| Compound | Symmetry | Case | Method | Remark | Result |
|---|---|---|---|---|---|
| CuAgO<sub>2</sub> | I4<sub>1</sub>22 | - | r2SCAN | - | net magnetization 0.00 μB per atom |
| Ti<sub>3</sub>La<sub>2</sub>Li<sub>2</sub>O<sub>10</sub> | I4/mmm | CB electrons | r2SCAN + SOC | - | Seebeck coefficient (1e+18 cm⁻³ doping, 300 K) -479 μV K⁻¹; Seebeck coefficient (1e+19 cm⁻³ doping, 300 K) -280 μV K⁻¹; Seebeck coefficient (1e+20 cm⁻³ doping, 300 K) -91 μV K⁻¹; Seebeck coefficient (1e+21 cm⁻³ doping, 300 K) -36 μV K⁻¹ |
| anatase TiO<sub>2</sub> | - | nearest-neighbor Al<sub>Ti</sub>–Nb<sub>Ti</sub> pair | HSE06 | the host may rearrange around Al_Ti–Nb_Ti(+2); the host may rearrange around Al_Ti(+1) | binding energy of the complex (Al<sub>Ti</sub><sup>+</sup> + Nb<sub>Ti</sub><sup>+</sup> ⇌ (Al<sub>Ti</sub>–Nb<sub>Ti</sub>)<sup>2+</sup>, energy released on pairing) 0.02 eV |
| SrSnS3 | Pnma | interstitial Sn, in the growth that favours it most | r2SCAN with HSE06 band edges | further charges may be stable | formation energy with the Fermi level at midgap 2.42 eV |
| Cu<sub>10</sub>ZrLa | Pmmm | - | r2SCAN | - | real part of the dielectric function at 633 nm -5.2; Im(ε) at 633 nm 13 |
| Al<sub>3</sub>ThC<sub>3</sub> | P6<sub>3</sub>/mmc | - | r2SCAN | - | net magnetization 0.00 μB per atom |
| PuAgK<sub>2</sub>Cl<sub>8</sub> | P-1 | - | r2SCAN+U | - | DOS-weighted average of E − E<sub>VBM</sub> over occupied Pu 5f states -2.15 eV; occupation n_3p per Cl atom 5.4; DOS-weighted average of E − E<sub>VBM</sub> over occupied Cl 3p states -1.84 eV |
| CaAu4Ga2Sn | R-3m | - | r2SCAN | - | ε<sub>2</sub> at 0.5 eV excluding the intraband (Drude) term 37; ε<sub>2</sub> at 0.75 eV excluding the intraband (Drude) term 33; ε<sub>2</sub> at 1 eV excluding the intraband (Drude) term 40; ε<sub>2</sub> at 1.25 eV excluding the intraband (Drude) term 61; ε<sub>2</sub> at 1.5 eV excluding the intraband (Drude) term 49; ε<sub>2</sub> at 2 eV excluding the intraband (Drude) term 24 |
| Sn4SiGe3 | Cm | +1% uniaxial strain along [001], other dimensions held | PBEsol | - | strain energy 0.796 meV/atom; σ (uniaxial, tension positive) 0.953 GPa |
| Zn3WN4 | Pmn21 | Al on Zn's site, site 4b at 0.25 0.33 0.5 | HSE06 | further charges may be stable | charge-state transition level (+/0) referenced to the VBM 3.42 eV; charge-state transition level (+/0) under the CBM 0.43 eV |
| SbTeCl | P3m1 | sheet, 2 layers | TASK | - | electron band mass 0.18 mₑ |
| KICl<sub>2</sub> | R-3m | using the RbICl<sub>2</sub> cell parameters | LDA (VWN) | - | calculated smallest direct gap 2.395 eV |
| TiMo | Pmmn | - | r2SCAN | - | ε<sub>2</sub> at 0.5 eV excluding the intraband (Drude) term 83; ε<sub>2</sub> at 0.75 eV excluding the intraband (Drude) term 67; ε<sub>2</sub> at 1 eV excluding the intraband (Drude) term 49; ε<sub>2</sub> at 1.25 eV excluding the intraband (Drude) term 36; ε<sub>2</sub> at 1.5 eV excluding the intraband (Drude) term 37; ε<sub>2</sub> at 2 eV excluding the intraband (Drude) term 27 |
| tetragonal Si<sub>3</sub>Ge(112) [diamond structure (110)] on chalcopyrite MgGeP<sub>2</sub>(110) | - | - | r2SCAN+rVV10 | not checked against measurements | hole barrier from Si<sub>3</sub>Ge into MgGeP<sub>2</sub> 0.96 eV; electron barrier from MgGeP<sub>2</sub> into Si<sub>3</sub>Ge -0.27 eV |
| CuPtNbMg | F-43m | - | r2SCAN | - | average Mg Bader charge 1.60 e; average Nb Bader charge 1.21 e; average Pt Bader charge -2.17 e; average Cu Bader charge -0.64 e |
| C9H11N3O2S | P-1 | - | r2SCAN | - | r2SCAN band gap without spin-orbit coupling 2.55 eV |
| Pd | - | - | r2SCAN | - | E<sub>form</sub> 0.00 eV per atom |
| TiScSi | P-62m | - | r2SCAN | - | product of resistivity and electron mean free path along the least favourable axis 30.1 ×10⁻¹⁶ Ω m²; spin polarization of the current 40 % |
| Sr<sub>3</sub>SeS<sub>2</sub> | Immm | hole transport | r2SCAN + SOC | - | (PF/τ)_max (300 K, abs(S) ≥ 100 μV/K) 6.6 ×10¹⁰ W/(m K² s) |
| SnRh<sub>2</sub>La<sub>2</sub> | P4/mbm | - | r2SCAN | - | D(E<sub>F</sub>) 0.56 per eV per atom |
| Ni<sub>4</sub>Ca<sub>2</sub>Ge<sub>3</sub> | Cmce | - | r2SCAN | - | real part of the dielectric function at 633 nm -6.0; Im(ε) at 633 nm 14 |
| Im-3m V(110) on P63/mmc WSe2(0001) | - | - | r2SCAN+rVV10 | - | minimum interfacial distance 2.45 Å; interface dipole potential 0.829 eV |
| AlZrPt<sub>2</sub> | Pnma | - | r2SCAN | - | CIELAB lightness 77; a* 2; CIE b* 2; colour coordinate C* (CIELAB) 2 |
| PbCa<sub>2</sub>SrSe<sub>4</sub> | P2/m | - | r2SCAN+rVV10 | - | E<sub>hull</sub> 19 meV/atom; cohesion energy 4.45 eV per atom; D<sub>calc</sub> 5.16 g cm⁻³; ΔH<sub>f</sub> (incl. SOC) -1.886 eV per atom |